DFT results

* NpBr4 (space group P2/c): r2SCAN+rVV10 300 K effective density of valence-band states N_V 1.1e+20 cm⁻³, energy offset ΔE to the next same-spin valence band 0.00 eV, energy spacing ΔE between the α- and β-spin valence-band tops 0.45 eV
* CdCrPa2O8 (space group I-4): DFT-r2SCAN 300 K effective density of valence-band states N_V 4.5e+20 cm⁻³, energy offset ΔE to the next same-spin valence band 0.17 eV, energy spacing ΔE between the α- and β-spin valence-band tops 1.31 eV
* struvite-type RbMgAsO₄·6H₂O: r2SCAN+rVV10 300 K effective density of valence-band states N_V 1.6e+21 cm⁻³, energy separation between the two highest valence bands 0.00 eV
* low-temperature trivanadium pentoxide: r2SCAN+U 300 K effective density of valence-band states N_V 1.1e+20 cm⁻³, energy offset ΔE to the next same-spin valence band 0.00 eV
* CsFeSbCl₆ (space group C2): r2SCAN+U+rVV10 300 K effective density of valence-band states N_V 1.1e+20 cm⁻³, energy offset ΔE to the next same-spin valence band 0.61 eV, energy spacing ΔE between the α- and β-spin valence-band tops 0.40 eV
* Cs₂NaAmBr₆ (space group Fm3̄m): r2SCAN+rVV10 300 K effective density of valence-band states N_V 4.9e+20 cm⁻³, energy offset ΔE to the next same-spin valence band 0.00 eV, energy spacing ΔE between the α- and β-spin valence-band tops 0.99 eV
* Pa₂Am₄O₁₁ (space group C2): DFT-r2SCAN 300 K effective density of valence-band states N_V 1.7e+21 cm⁻³, energy offset ΔE to the next same-spin valence band 0.01 eV, energy spacing ΔE between the α- and β-spin valence-band tops 2.41 eV
* In₂PuO₆ (space group P4₂/mnm): DFT-r2SCAN 300 K effective density of valence-band states N_V 5.2e+20 cm⁻³, energy offset ΔE to the next same-spin valence band 0.00 eV, energy spacing ΔE between the α- and β-spin valence-band tops 0.77 eV
* SrGa2UBr8 (space group P2/m): r2SCAN+U 300 K effective density of valence-band states N_V 1.4e+20 cm⁻³, energy offset ΔE to the next same-spin valence band 0.24 eV, energy spacing ΔE between the α- and β-spin valence-band tops 0.01 eV
* Li4MnPtO6 (space group C2): r2SCAN+U 300 K effective density of valence-band states N_V 1e+20 cm⁻³, energy offset ΔE to the next same-spin valence band 0.30 eV, energy spacing ΔE between the α- and β-spin valence-band tops 0.03 eV
* Rb₂PuBr₄F₂ (space group C2/m): r2SCAN+rVV10 300 K effective density of valence-band states N_V 2.3e+19 cm⁻³, energy offset ΔE to the next same-spin valence band 0.14 eV, energy spacing ΔE between the α- and β-spin valence-band tops 0.38 eV
* Cs₂HgFeBr₆ (space group I4/mmm): r2SCAN+U+rVV10 300 K effective density of valence-band states N_V 6.1e+19 cm⁻³, energy offset ΔE to the next same-spin valence band 0.47 eV, energy spacing ΔE between the α- and β-spin valence-band tops 0.03 eV
* CsVP₂O₇ (space group P2₁/c): r2SCAN+U 300 K effective density of valence-band states N_V 1.1e+21 cm⁻³, energy offset ΔE to the next same-spin valence band 0.00 eV, energy spacing ΔE between the α- and β-spin valence-band tops 1.66 eV
* KFe(HSO4)(SO4)·2H2O (space group P1): r2SCAN+U 300 K effective density of valence-band states N_V 1.1e+21 cm⁻³, energy offset ΔE to the next same-spin valence band 1.95 eV, energy spacing ΔE between the α- and β-spin valence-band tops 1.34 eV
* AgTi₄(PO₄)₆ (space group P1̄): DFT-r2SCAN 300 K effective density of valence-band states N_V 1.7e+20 cm⁻³, energy offset ΔE to the next same-spin valence band 0.05 eV, energy spacing ΔE between the α- and β-spin valence-band tops 0.07 eV
* Gd₃NSe₃ (space group Pnma): DFT-r2SCAN 300 K effective density of valence-band states N_V 2.4e+19 cm⁻³, energy offset ΔE to the next same-spin valence band 0.00 eV, energy spacing ΔE between the α- and β-spin valence-band tops 0.09 eV